Calculations on LaSc2S4 (Cmcm) with DFT-r2SCAN yield an orbital-resolved DOS at EF for La 5d (eV⁻¹ per La atom) of 0.28, an orbital-resolved DOS at EF for La 4f (eV⁻¹ per La atom) of 0.18, an orbital-resolved DOS at EF for Sc 3d (eV⁻¹ per Sc atom) of 0.78 and an orbital-resolved DOS at EF for S 3p (eV⁻¹ per S atom) of 0.041.

With TM, we obtain for the point defect Pb_Ta in Ir2MnTa (#123) (1 in 8) (remark: doubtful: it includes the strain energy of another functional's geometry) an energy of substitution of 2.9 eV.

Calculations on AlCa2FO9Si2Ti (#1) with DFT-r2SCAN yield a F_vib including zero-point energy at 50 K of 84 meV per atom, a F_vib including zero-point energy at 100 K of 83 meV per atom, a F_vib including zero-point energy at 200 K of 76 meV per atom, a F_vib including zero-point energy at 298 K of 64 meV per atom, a F_vib including zero-point energy at 600 K of -7 meV per atom and a F_vib including zero-point energy at 1000 K of -154 meV per atom.

With DFT-r2SCAN, we obtain for CaGaPtSn (#38) an incompressibility of 76 GPa.